Simulation summary

rhombohedral HgSc4As4Se [R3m, no. 160] / PET-OMAD-S+D3(BJ) (machine-learned potential) / conventional cell volume (hexagonal axes, 30 atoms): 803.9 Å³
Pt2SeS [P42] / HSE / conventional cell volume: 293.7 Å³ / number of formula units Z: 4
tetragonal AgIn2Bi [P4/mmm, no. 123] / DFT-LDA / conventional cell volume: 93.63 Å³ / number of formula units Z: 1
orthorhombic Sc2PtGe [Amm2, no. 38] / r²SCAN / conventional cell volume: 151.3 Å³ / number of atoms in the cell: 8
trigonal PtTi4Te8 [P3m1, no. 156] / r²SCAN / conventional cell volume (13 atoms): 351.4 Å³ / volume per atom: 27.03 Å³
monoclinic La3CoBi [Pm, no. 6] / r²SCAN+rVV10 / conventional cell volume (10 atoms): 296.2 Å³ / volume per atom: 29.62 Å³
orthorhombic PbCd2Se3 [Imm2, no. 44] / r²SCAN / conventional cell volume (Z = 2): 385.8 Å³
TiRu2Al [P4/mmm] / GGA-PBE / conventional cell volume: 56.30 Å³ / number of atoms in the cell: 4